DFT results

| compound | symmetry | theory | remark | result |
|---|---|---|---|---|
| Nb2Mo3 | C2/m | MACE-MPA-0 (machine-learned potential) | - | unit-cell volume (10 atoms) 165.8 Å³; volume per atom 16.58 Å³ |
| hexagonal Laves phase Os2Y | - | PET-MAD (a learned potential that was trained on r²SCAN), at its own relaxed structure and not DFT's | - | unit-cell volume 214.8 Å³; number of atoms in the cell 12; volume per atom 17.90 Å³ |
| InTl2N3O6 | C2 | r2SCAN meta-GGA | - | unit-cell volume (24 atoms) 387.6 Å³; volume per atom 16.15 Å³ |
| TiPbO2Se | P4/mmm | GGA-PBE | - | unit-cell volume 84.33 Å³; number of atoms in the cell 5 |
| La-Ni-In compound La3Ni4In2 | C2/m | PET-OMat-S (machine-learned potential) | - | unit-cell volume 388.1 Å³; number of atoms in the cell 18 |
| CeFe4Sb12 | Im-3 | r2SCAN meta-GGA | - | unit-cell volume (Z = 2) 762.6 Å³; volume per atom 22.43 Å³ |
| Mo-Au compound Mo2Au | Fmmm | EAM (force field) | doubtful: it relaxed to a cell whose proportions differ from the given one's by over 8% | unit-cell volume 196.2 Å³; number of formula units Z 4 |
| CeCoNiSb2 | P4/nmm | GGA-PBEsol | - | unit-cell volume 186.5 Å³; number of atoms in the cell 10 |
| titanium platinum hydride (TiPtH) | P4/nmm | r2SCAN meta-GGA | - | unit-cell volume (6 atoms) 67.86 Å³ |
| Ta2CoAl | Pmmm | GGA-PBE | - | unit-cell volume (Z = 1) 61.71 Å³; volume per atom 15.43 Å³ |
| NbTaSi4 | Pmma | DFT-LDA | - | unit-cell volume 174.9 Å³; number of formula units Z 2 |
| Rb4B9Se9 | P-1 | r2SCAN meta-GGA | - | unit-cell volume 1117 Å³; number of atoms in the cell 44; volume per atom 25.38 Å³ |